Simulation summary

Sr2PdPt (Fm-3m) | DFT (r2SCAN) | energy above hull (E$_{hull}$): 72 meV/atom | cohesive energy: 4.03 eV per atom | density of states at the Fermi energy: 0.11 per eV per atom | bare linear specific-heat coefficient γ$_b$: 1.08 mJ/(mol K²) | mass per unit volume: 7.98 g/cm³ | spin-orbit-corrected formation energy per atom: -0.644 eV per atom
Cu$_4$Au$_3$Al$_2$ (P$\bar{1}$, triclinic) | DFT (r2SCAN) | energy above hull (E$_{hull}$): 25 meV/atom | cohesive energy: 3.87 eV per atom | density of states at the Fermi energy: 0.29 per eV per atom | bare linear specific-heat coefficient γ$_b$: 6.12 mJ/(mol K²) | mass per unit volume: 11.75 g/cm³ | spin-orbit-corrected formation energy per atom: -0.219 eV per atom
CaCo$_2$P$_2$ (P$\bar{3}$m1, trigonal) | DFT (r2SCAN) | energy above hull (E$_{hull}$): 95 meV/atom | cohesive energy: 4.42 eV per atom | density of states at the Fermi energy: 0.68 per eV per atom | bare linear specific-heat coefficient γ$_b$: 8.05 mJ/(mol K²) | mass per unit volume: 4.69 g/cm³
InCr$_4$S$_8$ (F$\bar{4}$3m, cubic) | DFT (r2SCAN) | energy above hull (E$_{hull}$): 20 meV/atom | cohesive energy: 4.01 eV per atom | density of states at the Fermi energy: 0.76 per eV per atom | bare linear specific-heat coefficient γ$_b$: 23.4 mJ/(mol K²) | mass per unit volume: 3.77 g/cm³
Sr$_3$Sn$_{13}$ (Amm2, orthorhombic) | DFT (r2SCAN) | energy above hull (E$_{hull}$): 116 meV/atom | cohesive energy: 3.21 eV per atom | density of states at the Fermi energy: 0.44 per eV per atom | bare linear specific-heat coefficient γ$_b$: 16.6 mJ/(mol K²) | mass per unit volume: 6.33 g/cm³ | spin-orbit-corrected formation energy per atom: -0.223 eV per atom
Ta$_2$FePd$_9$ (P4/mmm, tetragonal) | DFT (r2SCAN) | energy above hull (E$_{hull}$): 32 meV/atom | cohesive energy: 5.15 eV per atom | density of states at the Fermi energy: 0.24 per eV per atom | bare linear specific-heat coefficient γ$_b$: 6.8 mJ/(mol K²) | mass per unit volume: 12.68 g/cm³ | spin-orbit-corrected formation energy per atom: -0.360 eV per atom
Sr6Ca3Ir (Cmcm) | DFT (r2SCAN) | energy above hull (E$_{hull}$): 49 meV/atom | cohesive energy: 2.50 eV per atom | density of states at the Fermi energy: 0.84 per eV per atom | bare linear specific-heat coefficient γ$_b$: 19.7 mJ/(mol K²) | mass per unit volume: 2.98 g/cm³ | spin-orbit-corrected formation energy per atom: -0.069 eV per atom
MgMn$_4$Rh$_5$ (P4/mmm, tetragonal) | DFT (r2SCAN) | energy above hull (E$_{hull}$): 2 meV/atom | cohesive energy: 4.62 eV per atom | density of states at the Fermi energy: 0.71 per eV per atom | bare linear specific-heat coefficient γ$_b$: 16.6 mJ/(mol K²) | mass per unit volume: 8.99 g/cm³
ScIr$_2$SiB (I4mm, tetragonal) | DFT (r2SCAN) | energy above hull (E$_{hull}$): 34 meV/atom | cohesive energy: 6.75 eV per atom | density of states at the Fermi energy: 0.26 per eV per atom | bare linear specific-heat coefficient γ$_b$: 3.00 mJ/(mol K²) | mass per unit volume: 11.28 g/cm³ | spin-orbit-corrected formation energy per atom: -0.911 eV per atom
Ti$_2$Pt$_4$Cu$_3$ (C2/m, monoclinic) | DFT (r2SCAN) | energy above hull (E$_{hull}$): 58 meV/atom | cohesive energy: 5.54 eV per atom | density of states at the Fermi energy: 0.47 per eV per atom | bare linear specific-heat coefficient γ$_b$: 9.99 mJ/(mol K²) | mass per unit volume: 14.06 g/cm³ | spin-orbit-corrected formation energy per atom: -0.659 eV per atom
IrCuIn$_2$ (Amm2, orthorhombic) | DFT (r2SCAN) | energy above hull (E$_{hull}$): 121 meV/atom | cohesive energy: 4.04 eV per atom | density of states at the Fermi energy: 0.44 per eV per atom | bare linear specific-heat coefficient γ$_b$: 4.12 mJ/(mol K²) | mass per unit volume: 11.64 g/cm³ | spin-orbit-corrected formation energy per atom: -0.080 eV per atom
Zr$_3$ZnAl$_3$Ge$_2$ (P$\bar{6}$2m, hexagonal) | DFT (r2SCAN) | energy above hull (E$_{hull}$): 74 meV/atom | cohesive energy: 4.68 eV per atom | density of states at the Fermi energy: 0.56 per eV per atom | bare linear specific-heat coefficient γ$_b$: 11.79 mJ/(mol K²) | mass per unit volume: 6.02 g/cm³
HfPtGa$_6$ (R$\bar{3}$m, rhombohedral) | DFT (r2SCAN) | energy above hull (E$_{hull}$): 101 meV/atom | cohesive energy: 3.98 eV per atom | density of states at the Fermi energy: 0.28 per eV per atom | bare linear specific-heat coefficient γ$_b$: 5.36 mJ/(mol K²) | mass per unit volume: 8.98 g/cm³ | spin-orbit-corrected formation energy per atom: -0.340 eV per atom
Nb$_2$MoB$_6$ (P6/mmm, hexagonal) | DFT (r2SCAN) | energy above hull (E$_{hull}$): 70 meV/atom | cohesive energy: 6.78 eV per atom | density of states at the Fermi energy: 0.32 per eV per atom | bare linear specific-heat coefficient γ$_b$: 6.84 mJ/(mol K²) | mass per unit volume: 7.04 g/cm³
Ba$_3$Zr$_2$S$_6$ (R$\bar{3}$c, rhombohedral) | r2SCAN+rVV10 | energy above hull (E$_{hull}$): 0.0 meV/atom | cohesive energy: 5.60 eV per atom | density of states at the Fermi energy: 0.23 per eV per atom | bare linear specific-heat coefficient γ$_b$: 6.1 mJ/(mol K²) | mass per unit volume: 4.67 g/cm³
Sr$_2$Rh$_2$Zn$_3$ (C2/m, monoclinic) | DFT (r2SCAN) | energy above hull (E$_{hull}$): 2 meV/atom | cohesive energy: 3.12 eV per atom | density of states at the Fermi energy: 0.44 per eV per atom | bare linear specific-heat coefficient γ$_b$: 7.21 mJ/(mol K²) | mass per unit volume: 6.49 g/cm³
Ca3Au9In2 (Immm) | DFT (r2SCAN) | energy above hull (E$_{hull}$): 39 meV/atom | cohesive energy: 3.56 eV per atom | density of states at the Fermi energy: 0.29 per eV per atom | bare linear specific-heat coefficient γ$_b$: 9.5 mJ/(mol K²) | mass per unit volume: 11.66 g/cm³ | spin-orbit-corrected formation energy per atom: -0.573 eV per atom
V$_8$Os (I4/mmm, tetragonal) | DFT (r2SCAN) | energy above hull (E$_{hull}$): 13 meV/atom | cohesive energy: 5.25 eV per atom | density of states at the Fermi energy: 1.23 per eV per atom | bare linear specific-heat coefficient γ$_b$: 26.19 mJ/(mol K²) | mass per unit volume: 8.32 g/cm³ | spin-orbit-corrected formation energy per atom: -0.193 eV per atom
TlCuCrS3 (P21/m) | DFT (r2SCAN) | energy above hull (E$_{hull}$): 41 meV/atom | cohesive energy: 3.69 eV per atom | density of states at the Fermi energy: 0.34 per eV per atom | bare linear specific-heat coefficient γ$_b$: 4.86 mJ/(mol K²) | mass per unit volume: 5.68 g/cm³ | spin-orbit-corrected formation energy per atom: -0.611 eV per atom
BaAg$_4$In$_4$ (P4$_2$/nmc, tetragonal) | DFT (r2SCAN) | energy above hull (E$_{hull}$): 60 meV/atom | cohesive energy: 2.79 eV per atom | density of states at the Fermi energy: 0.41 per eV per atom | bare linear specific-heat coefficient γ$_b$: 8.64 mJ/(mol K²) | mass per unit volume: 7.72 g/cm³
ScZrNi$_2$Sn$_2$ (R3m, rhombohedral) | DFT (r2SCAN) | energy above hull (E$_{hull}$): 9 meV/atom | cohesive energy: 4.95 eV per atom | density of states at the Fermi energy: 0.59 per eV per atom | bare linear specific-heat coefficient γ$_b$: 8.28 mJ/(mol K²) | mass per unit volume: 7.09 g/cm³ | spin-orbit-corrected formation energy per atom: -0.692 eV per atom
SrRhCu$_2$Ga$_4$ (R$\bar{3}$m, rhombohedral) | DFT (r2SCAN) | energy above hull (E$_{hull}$): 83 meV/atom | cohesive energy: 3.68 eV per atom | density of states at the Fermi energy: 0.32 per eV per atom | bare linear specific-heat coefficient γ$_b$: 5.92 mJ/(mol K²) | mass per unit volume: 6.97 g/cm³
LaTe (P6$_3$/mmc, hexagonal) | r2SCAN+rVV10 | energy above hull (E$_{hull}$): 44 meV/atom | cohesive energy: 5.17 eV per atom | density of states at the Fermi energy: 0.23 per eV per atom | bare linear specific-heat coefficient γ$_b$: 1.10 mJ/(mol K²) | mass per unit volume: 6.53 g/cm³ | spin-orbit-corrected formation energy per atom: -1.793 eV per atom [experiment: LaTe (Fm-3m): formation enthalpy = -279.2 kJ/mol (298 K, Knudsen effusion mass spectrometry); LaTe (NaCl type, Fm-3m): Sommerfeld coefficient = 5.24 mJ/(mol K²) (separated from specific heat at medium temperatures); LaTe (cubic, Fm-3m): density = 6.68 g/cm³ (theoretical density)]
Ca$_2$ZnGa$_6$ (C2/m, monoclinic) | DFT (r2SCAN) | energy above hull (E$_{hull}$): 113 meV/atom | cohesive energy: 2.87 eV per atom | density of states at the Fermi energy: 0.32 per eV per atom | bare linear specific-heat coefficient γ$_b$: 6.66 mJ/(mol K²) | mass per unit volume: 5.31 g/cm³
La7Ir5In6Ge3 (P-6) | DFT (r2SCAN) | energy above hull (E$_{hull}$): 6 meV/atom | cohesive energy: 5.07 eV per atom | density of states at the Fermi energy: 0.77 per eV per atom | bare linear specific-heat coefficient γ$_b$: 38.0 mJ/(mol K²) | mass per unit volume: 9.25 g/cm³ | spin-orbit-corrected formation energy per atom: -0.818 eV per atom
LaPt$_2$Zn$_2$ (P4/mmm, tetragonal) | DFT (r2SCAN) | energy above hull (E$_{hull}$): 6 meV/atom | cohesive energy: 4.54 eV per atom | density of states at the Fermi energy: 0.46 per eV per atom | bare linear specific-heat coefficient γ$_b$: 5.35 mJ/(mol K²) | mass per unit volume: 11.19 g/cm³ | spin-orbit-corrected formation energy per atom: -0.872 eV per atom
LaEuTe$_4$ (P4mm, tetragonal) | r2SCAN+rVV10 | energy above hull (E$_{hull}$): 0.0 meV/atom | cohesive energy: 4.28 eV per atom | density of states at the Fermi energy: 0.72 per eV per atom | bare linear specific-heat coefficient γ$_b$: 10.26 mJ/(mol K²) | mass per unit volume: 7.05 g/cm³ | spin-orbit-corrected formation energy per atom: -1.505 eV per atom
RhPd3Si4 (Pm) | DFT (r2SCAN) | energy above hull (E$_{hull}$): 0.0 meV/atom | cohesive energy: 5.17 eV per atom | density of states at the Fermi energy: 0.22 per eV per atom | bare linear specific-heat coefficient γ$_b$: 4.08 mJ/(mol K²) | mass per unit volume: 7.66 g/cm³
TiTa6W2 (C2/m) | DFT (r2SCAN) | energy above hull (E$_{hull}$): 30 meV/atom | cohesive energy: 7.62 eV per atom | density of states at the Fermi energy: 0.98 per eV per atom | bare linear specific-heat coefficient γ$_b$: 20.88 mJ/(mol K²) | mass per unit volume: 15.91 g/cm³ | spin-orbit-corrected formation energy per atom: -0.024 eV per atom
LaIr$_3$Zn$_2$ (P6/mmm, hexagonal) | DFT (r2SCAN) | energy above hull (E$_{hull}$): 37 meV/atom | cohesive energy: 5.22 eV per atom | density of states at the Fermi energy: 0.64 per eV per atom | bare linear specific-heat coefficient γ$_b$: 9.06 mJ/(mol K²) | mass per unit volume: 13.46 g/cm³ | spin-orbit-corrected formation energy per atom: -0.519 eV per atom
Y$_3$HfAs$_4$ (Cmmm, orthorhombic) | DFT (r2SCAN) | energy above hull (E$_{hull}$): 12 meV/atom | cohesive energy: 5.41 eV per atom | density of states at the Fermi energy: 0.21 per eV per atom | bare linear specific-heat coefficient γ$_b$: 4.00 mJ/(mol K²) | mass per unit volume: 6.68 g/cm³ | spin-orbit-corrected formation energy per atom: -1.637 eV per atom
Hf$_4$CoNiAs$_2$ (Pm, monoclinic) | DFT (r2SCAN) | energy above hull (E$_{hull}$): 8 meV/atom | cohesive energy: 5.88 eV per atom | density of states at the Fermi energy: 0.45 per eV per atom | bare linear specific-heat coefficient γ$_b$: 8.48 mJ/(mol K²) | mass per unit volume: 11.93 g/cm³ | spin-orbit-corrected formation energy per atom: -0.815 eV per atom